Compound	Symmetry	Functional	Result
Mg₄ZnSe₅	I4̄m2	DFT-r2SCAN	volume of the conventional unit cell 509.2 Å³; number of formula units Z 2
SiO2	I-4	MACE-MPA-0+D3(BJ) (machine-learned potential)	volume of the unit cell 379.2 Å³; number of atoms in the cell 24
Mg2Fe3Ge4	Fmmm	DFT-r2SCAN	cell volume V (36 atoms) 565.9 Å³
HoTiTaO₆	P2₁/c	DFT-r2SCAN	volume of the conventional unit cell (36 atoms) 418.3 Å³; volume per atom 11.62 Å³
LaRhPtGa₂	P4/nmm	DFT-r2SCAN	volume of the unit cell 191.3 Å³; number of atoms in the cell 10
Cd₂MgSTe₂	Cm	DFT-PBEsol	cell volume 363.0 Å³; number of atoms in the cell 12
La₂Rh₂Sn	C2/c	DFT-r2SCAN	unit cell volume (Z = 4) 470.0 Å³; volume per atom 23.50 Å³
WMoS3Te	Cm	r2SCAN+D3(BJ)	cell volume (12 atoms) 238.6 Å³
molybdenum monoboride	I4₁/amd	DFT-PBEsol	cell volume V 162.8 Å³; number of atoms in the cell 16; volume per atom 10.17 Å³
Ca₃Al₂Si₂B₁₂	I4/mmm	DFT-r2SCAN	unit cell volume (38 atoms) 465.1 Å³
nitrogen	R3̄c	r2SCAN+D4	unit cell volume (hexagonal axes) 1045 Å³; number of atoms in the cell 48
LaZnAl₂Ga	I4mm	DFT-r2SCAN	unit-cell volume 199.0 Å³; number of formula units Z 2